Simulation summary

Sr₂PrInTe₅ in Cmc2₁ by DFT-HSE06 (remark: 4f levels left out) → theoretical minimum direct band gap 1.54 eV
C4H8Br4O2Sn in Pbcn by r2SCAN+rVV10 → theoretical minimum direct band gap 2.50 eV, theoretical fundamental gap including spin–orbit effects 2.43 eV
SrLaAgTe₃ in P2₁/m by DFT-HSE06 → theoretical minimum direct band gap 1.33 eV, theoretical fundamental gap including spin–orbit effects 1.14 eV, theoretical minimum direct band gap with spin-orbit coupling 1.19 eV
BaZnP₂Se₆ in P312 by DFT-HSE06 → theoretical minimum direct band gap 2.71 eV, density 4.21 g/cc, decomposition energy ΔE_d (compound minus competing phases) 79 meV per atom
Pb₂CdUO₈ in Pmmm by DFT-HSE06 → theoretical minimum direct band gap 1.42 eV
Zn2SnSiAs4 in I-42m by DFT-HSE06 → theoretical minimum direct band gap 0.78 eV, theoretical fundamental gap including spin–orbit effects 0.65 eV, theoretical minimum direct band gap with spin-orbit coupling 0.67 eV
BiInTe₃ in P2₁/m by r2SCAN+rVV10 → theoretical minimum direct band gap 0.45 eV, theoretical fundamental gap including spin–orbit effects 0.10 eV
Rb₂GeO₃ in Cmc2₁ by DFT-r2SCAN → theoretical minimum direct band gap 3.65 eV
LiAg₂PO₄ in I4̄ by DFT-r2SCAN → theoretical minimum direct band gap 2.10 eV
C₁₅H₁₀BrFO₃S in P1̄ by DFT-HSE06 → theoretical minimum direct band gap 4.17 eV, theoretical fundamental gap including spin–orbit effects 4.14 eV
CaYNiF7 in P63mc by r2SCAN+U → theoretical minimum direct band gap 5.48 eV
VSbO4 in I41md by DFT-r2SCAN → theoretical minimum direct band gap 0.69 eV
Ti₃O₅(SeO₃) in P1 by DFT-HSE06 → theoretical minimum direct band gap 4.16 eV, theoretical fundamental gap including spin–orbit effects 3.94 eV
LiInVCl₆ in P3̄1c by DFT-HSE06 → theoretical minimum direct band gap 2.98 eV
YRhO₃ in C2/c by DFT-HSE06 → theoretical minimum direct band gap 2.62 eV, theoretical fundamental gap including spin–orbit effects 2.61 eV
ScI₂Cl in C2/m by DFT-HSE06 → theoretical minimum direct band gap 3.07 eV, theoretical fundamental gap including spin–orbit effects 2.92 eV, theoretical minimum direct band gap with spin-orbit coupling 2.92 eV